A Ti interstitial ($\mathrm{Ti_{i}}$) in gallium nitride (GaN) was studied in r²SCAN with HSE06 band edges (remark: further charges may be stable), where its zero-phonon line energy E$_{ZPL}$ for capture of a hole by the defect with charge +2 equals 1.77 eV, its mean energy of the phonons coupled to hole capture by a centre of charge +2 equals 66 meV, its crossing-point barrier for nonradiative multiphonon hole capture by the center in charge state +2 equals 0.44 eV and its emission peak energy for radiative hole capture in charge state +2 equals 1.09 eV. a (10$\bar{1}$1)-oriented Ti$_6$GaN surface (space group R$\bar{3}$) (top layer a half layer of Ga, then Ti) was studied in DFT-r2SCAN, where its surface energy per unit area equals 2.15 J m-2. Within DFT-HSE06, a Se interstitial ($\mathrm{Se_{i}}$) in zinc-blende cadmium selenide is found to have a (2+/+) level relative to the valence band maximum of 0.08 eV, a (2+/+) level's depth below the conduction band minimum of 1.44 eV, a (+/0) level relative to the valence band maximum of 0.46 eV and a (+/0) level's depth below the conduction band minimum of 1.06 eV. Within DFT-r2SCAN, ScNi$_6$Sn$_6$ (space group P6/mmm) is found to have an atomic volume of 16.2 A^3/atom.